Calculated properties

formula & symmetry & functional & 400–700 nm absorption cross section per volume of a sphere in water in the small-particle limit [μm²/μm³] & 700–1350 nm absorption cross section per volume of a sphere in water in the small-particle limit [μm²/μm³] \\
\hline
N₂SSc₃ & P3̄m1 & DFT-r2SCAN & 12 & 19 \\
In₃Mg₃Y₂ & Pmmm & DFT-r2SCAN & 16 & 5.3 \\